Simulation summary

[r2SCAN+U] NbVO4 (P2/c, No. 13), T/K = 600: cubic forces at classical thermal displacements percent of harmonic = 21, four phonon percent of heat carrying phonons scattering = 8, tunnelling percent of conductivity = 15
[r²SCAN] Ca3PaNp2N6 (C2/m, No. 12): sizes of spin moments (with spin-orbit coupling, Np) = 2.70 μB, net spin moment (with spin-orbit coupling) = 6.71 μB per formula unit